* scandium lutetium tantalum oxide ScLuTa2O8 [No. 3]: MACE-MPA-0 (machine-learned potential) cell volume V 147.9 Å³, number of formula units Z 1
* WZr3Te8 [Imm2]: rev-vdW-DF2 cell volume V 696.4 Å³, number of formula units Z 2
* cubic Laves phase CaPd2: MACE-MPA-0 (machine-learned potential) cell volume V (Z = 8) 466.1 Å³
* SnGe4Si [P21]: MACE-MPA-0 (machine-learned potential) cell volume V 295.2 Å³, number of formula units Z 2
* intermetallic Fe3Al8 [No. 15]: r2SCAN meta-GGA cell volume V (Z = 4) 593.6 Å³, volume per atom 13.49 Å³
* wurtzite GaP [P63mc]: DFT (PBE) cell volume V (Z = 2) 85.17 Å³
* intermetallic MnCoZn2 [No. 47]: DFT (PBEsol) cell volume V 48.85 Å³, number of formula units Z 1
* Cs2PbCl2Br2 [I4/mmm]: r2SCAN meta-GGA cell volume V (Z = 2) 581.5 Å³, volume per atom 41.53 Å³
* Cd2SeTe [No. 31]: bond-order (force field) cell volume V (8 atoms) 244.5 Å³, volume per atom 30.56 Å³
* barium lead tin oxide BaPbSn2O6 [No. 38]: DFT (PBEsol) cell volume V 279.3 Å³, number of formula units Z 2
* lead zirconium niobium oxide Pb2ZrNbO6 [No. 160]: SOGGA cell volume V (hexagonal axes, Z = 3) 411.8 Å³
* intermetallic CoAu [No. 129]: PET-OMat-S (machine-learned potential) cell volume V 58.16 Å³, number of formula units Z 2, volume per atom 14.54 Å³
* NbMoCN [No. 156]: SevenNet-0 (machine-learned potential) cell volume V (Z = 1) 43.48 Å³
* tantalum tungsten oxide TaWO4 [No. 119]: PET-MAD-S 1.6 (machine-learned potential) cell volume V (12 atoms) 136.6 Å³
* rubidium lithium zinc telluride RbLiZnTe2 [No. 119]: HSE06 hybrid DFT cell volume V (Z = 2) 302.5 Å³, volume per atom 30.25 Å³
* scandium aluminum nitride Sc2AlN3 [No. 71]: CHGNet 0.3.0 (machine-learned potential) cell volume V (12 atoms) 126.1 Å³
* intermetallic Zr2Os [No. 164]: r2SCAN meta-GGA cell volume V (Z = 2) 113.6 Å³, volume per atom 18.93 Å³
* CrCdO6I [No. 163]: PET-OMat-S (machine-learned potential) cell volume V 228.8 Å³, number of formula units Z 2
* Zr2CN [No. 59]: PET-MAD-S 1.6 (machine-learned potential) cell volume V 200.7 Å³, number of atoms in the cell 16, volume per atom 12.54 Å³
* strontium titanium tin oxide Sr3Ti2SnO9 [No. 123]: rigid-ion Morse (force field) cell volume V 188.2 Å³, number of atoms in the cell 15
* cesium aluminum selenide CsAlSe2 [No. 40]: DFT (PBEsol) cell volume V 594.7 Å³, number of atoms in the cell 16
* MgCd2Se3 [Cc]: DFT (PBEsol) cell volume V 660.1 Å³, number of formula units Z 4
* lead tin sulfide PbSnS2 [No. 2]: r2SCAN+rVV10 cell volume V (Z = 4) 401.3 Å³
* tin gallium sulfide SnGa4S7 [No. 7]: r2SCAN meta-GGA cell volume V (24 atoms) 562.5 Å³, volume per atom 23.44 Å³